DFT results

[DFT (LDA)] rhombohedral Ge2SSe (space group No. 166): unit cell volume (hexagonal axes, 12 atoms) = 244.9 Å³, volume per atom = 20.41 Å³
[r²SCAN+rVV10] monoclinic BiInS (space group No. 12): unit cell volume = 358.8 Å³, number of atoms in the cell = 12
[DFT-r2SCAN] tetragonal Y4AsS3 (space group No. 139): unit cell volume = 352.5 Å³, number of formula units Z = 2, volume per atom = 22.03 Å³
[DFT-PBEsol] trigonal Ta2Hf3VC3 (space group No. 156): unit cell volume (9 atoms) = 127.9 Å³, volume per atom = 14.21 Å³
[MS0] monoclinic ScAl2BN4 (space group No. 10): unit cell volume (Z = 1) = 70.12 Å³, volume per atom = 8.765 Å³
[DFT-r2SCAN] orthorhombic Zr3Ni (space group No. 62): unit cell volume (Z = 4) = 322.4 Å³
[N12] tetragonal CaZr2Pt3 (space group No. 123): unit cell volume (Z = 1) = 118.0 Å³
[r²SCAN+SOC] trigonal BaSi2 (space group P-3m1): unit cell volume (3 atoms) = 76.67 Å³, volume per atom = 25.56 Å³
[DFT (LDA)] fcc Tc: unit cell volume (4 atoms) = 55.73 Å³
[rSCAN] tetragonal Sr2Ca2Sb2Se (space group No. 139): unit cell volume (Z = 2) = 489.6 Å³
[DFT-PBE] rhombohedral CsLaNF (space group No. 160): unit cell volume (hexagonal axes) = 276.8 Å³, number of atoms in the cell = 12, volume per atom = 23.07 Å³
[DFT-r2SCAN] triclinic Mg5ZrTa2N8 (space group No. 2): unit cell volume (16 atoms) = 169.9 Å³, volume per atom = 10.62 Å³
[DFT-r2SCAN] MgHSCl (space group Pmn21): unit cell volume = 139.9 Å³, number of atoms in the cell = 8, volume per atom = 17.49 Å³
[rMS-RPBEl] Sc2C (space group Fd-3m): unit cell volume = 869.0 Å³, number of atoms in the cell = 48
[vdW-DF-C09] BaPd2Bi2 (space group P4/mmm): unit cell volume = 134.7 Å³, number of formula units Z = 1, volume per atom = 26.93 Å³
[r²SCAN+U] monoclinic VOF (space group No. 10): unit cell volume (9 atoms) = 97.11 Å³